DFT results

copper aluminum ditelluride (CuAlTe$_{2}$) (Pm)
functional: r2SCAN+rVV10
specific heat at constant volume at 298 K: 0.273 kJ/(kg K)

Ra$_{2}$CuPoO$_{6}$ (I4/mmm)
functional: r2SCAN meta-GGA
ab-plane effective electron mass: 0.49 m_e
electron effective mass along [001]: 0.38 m_e

LaMgGa$_{3}$ (Cmcm)
functional: r2SCAN meta-GGA
number of 4p electrons per gallium atom in filled states: 2.4
occupied Ga 4p band centre relative to E$_{F}$: -2.39 eV

Mg$_{6}$PtIn$_{2}$ (P$\bar{6}$2m)
functional: r2SCAN meta-GGA
DOS(E$_{F}$): 0.35 per eV per atom

Nb3Se4 (C2/m)
functional: r2SCAN meta-GGA
elastic tensor component C$_{44}$: 58.2 GPa
elastic tensor component C$_{55}$: 57.7 GPa
elastic tensor component C$_{66}$: 53.7 GPa
elastic tensor component C$_{15}$: -4.9 GPa
elastic tensor component C$_{25}$: 12.8 GPa
elastic tensor component C$_{35}$: 17.8 GPa

KZn4P3 (R-3m), Al on Zn's site, site 6c at 0 0 0.41
functional: r2SCAN with HSE06 band edges
remark: further charges may be stable
charge-state transition level (1+/0) referenced to the VBM: 1.19 eV
charge-state transition level (1+/0) under the CBM: 0.01 eV

Ba$_{2}$La$_{4}$SO$_{7}$ (R3m), +4.5% (0001) biaxial strain
functional: GAM
volume: 23.6 Å^3/atom

GeSb$_{2}$Se$_{4}$ (R$\bar{3}$m)
functional: HSE06 with spin–orbit coupling
thermopower S (undoped, T = 300 K): -48 μV K⁻¹

Sr$_{5}$Si$_{3}$F (I4/mcm)
functional: r2SCAN meta-GGA
remark: metallic, and in good metals electrons carry most of the heat
Pugh ratio (K/G): 1.45
longitudinal wave speed c$_{L}$: 4.61 km s⁻¹
transverse sound velocity: 2.76 km s⁻¹
average acoustic velocity: 3.06 km s⁻¹
θ$_{Debye}$: 298 K
lower limit of lattice thermal conductivity: 0.60 W/m-K

C$_{12}$H$_{12}$Cl$_{4}$N$_{10}$Zn (P$\bar{1}$)
functional: r2SCAN+rVV10
formation energy from the elements: -0.14 eV per atom

Ta4FeCo (I422)
functional: r2SCAN meta-GGA
bulk modulus K: 214 GPa

silver hexafluorotitanate (Ag$_{2}$TiF$_{6}$) (P4$_{2}$/mnm), point defect $\mathrm{F_{i}}$
functional: r2SCAN with HSE06 band edges
remark: further charges may be stable; Its formation energy is below zero at every Fermi level, so either the crystal takes up this defect in bulk, or a competing phase that would limit it isn't listed
E$_{ZPL}$ (electron capture, initial charge 0): 2.58 eV
relaxation energy for electron capture in charge state 0: 1.01 eV
mean phonon energy E$_{ph}$ for capture of an electron by the 0 charge state: 48 meV
Huang–Rhys factor (lower bound) for electron capture in the 0 charge state: 21.1
classical ΔE$_{b}$ for nonradiative electron capture at charge 0: 0.61 eV
emission maximum assuming radiative electron capture by a center of charge 0: 1.57 eV

NbPSe (Immm)
functional: r2SCAN meta-GGA
λ: 0.42
partial λ of the lowest three phonon branches relative to λ$_{tot}$: 23 %
superconducting transition temperature: 0.60 K
superconducting critical temperature T$_{c}$ (anisotropic calculation): 1.1 K
McMillan T$_{c}$: 0.70 K
critical temperature T$_{c}$ estimated with the Allen–Dynes equation: 0.71 K

La2ScAlO6 (P21/c), at 600 K
functional: r2SCAN meta-GGA
upper cut-off frequency enclosing 50% of the integrated spectral thermal conductivity κ(ω): 68 cm-1
upper cut-off frequency enclosing 90% of the integrated spectral thermal conductivity κ(ω): 406 cm-1

Ho$_{3}$GaS$_{6}$ (Cmc2$_{1}$), calculated at 600 K
functional: r2SCAN meta-GGA
κ$_{L}$ along a: 1.8 W/m-K
b-direction phonon thermal conductivity k$_{ph}$: 1.4 W/m-K
lattice thermal conductivity along the c axis: 1.9 W/m-K

Cmcm Pd3S(001) on P-6m2 GaSe(0001)
functional: r2SCAN+rVV10
smallest cross-interface atomic separation: 2.44 angstrom

In$_{2}$RuO$_{6}$ (P2$_{1}$2$_{1}$2)
functional: r2SCAN meta-GGA
ρ: 6.46 g/cc
energy above the lowest-energy combination of other phases: 66 meV per atom
cohesive energy of the solid: 4.49 eV per atom
N(E$_{F}$): 0.21 per eV per atom

BaPd2As2 (P4/nmm)
functional: r2SCAN meta-GGA
interband part of Im ε(ω) at a photon energy of 0.5 eV: 48
interband part of Im ε(ω) at a photon energy of 0.75 eV: 37
interband part of Im ε(ω) at a photon energy of 1 eV: 31
interband part of Im ε(ω) at a photon energy of 1.25 eV: 23
interband part of Im ε(ω) at a photon energy of 1.5 eV: 13
interband part of Im ε(ω) at a photon energy of 2 eV: 7.1

tristrontium tungstate (Sr$_{3}$WO$_{6}$) (R$\bar{3}$), point defect $\mathrm{F_{O}}$, site (0.03, 0.18, 0.41), multiplicity 18, Wyckoff letter f
functional: r2SCAN with HSE06 band edges
remark: further charges may be stable
charge-state transition level (1+/0) referenced to the VBM: 3.59 eV
charge-state transition level (1+/0) under the CBM: 1.15 eV

TaMoSi (P-62m), (10-10) surface, 6.0 Å film
functional: rev-vdW-DF2
average DOS within approximately ±0.2 eV of the Fermi level: 0.648 states/eV per atom

C$_{12}$H$_{14}$N$_{4}$NiO$_{6}$ (P$\bar{1}$)
functional: r2SCAN+rVV10
shear modulus μ: 9.5 GPa
Young's modulus E: 24.5 GPa
transverse contraction ratio: 0.28
ρ: 1.82 g/cc
K: 14.6 GPa
universal anisotropic index: 5.3

CaTa$_{2}$O(P$_{4}$O$_{13}$)(P$_{2}$O$_{7}$) (C2/m), point defect $\mathrm{La_{Ca}}$
functional: r2SCAN with HSE06 band edges
remark: further charges may be stable
unpaired-spin count for q = +1: 0.00
unpaired-spin count for q = 0: 1

Ti$_{2}$WIn (P4/mmm), neutral point defect $\mathrm{v_{Ti}}$, 32-atom host supercell
functional: r2SCAN meta-GGA
average DOS within approximately ±0.4 eV of the Fermi level: 0.653 states/eV per atom

LiGa$_{3}$As$_{2}$Se$_{2}$ (P$\bar{4}$m2), temperature: 300
functional: Boltzmann equation in r2SCAN+rVV10
mean phonon thermal conductivity κ$_{ph}$ at 300 K calculated using r2SCAN with van der Waals corrections: 18.3 W/m-K
minimum over directions of the lattice thermal conductivity κ$_{l}$ at 300 K from r2SCAN Boltzmann transport: 7.99 W/m-K
anisotropy factor κ$_{lat}$(max)/κ$_{lat}$(min) at T = 300 K from the BTE with the r2SCAN meta-GGA: 2.93
r2SCAN Boltzmann-equation mean phonon linewidth relative to frequency at 300 K: 0.78 %
wave-like tunneling fraction of the lattice thermal conductivity at 300 K from the Boltzmann transport equation with r2SCAN: 0.37 %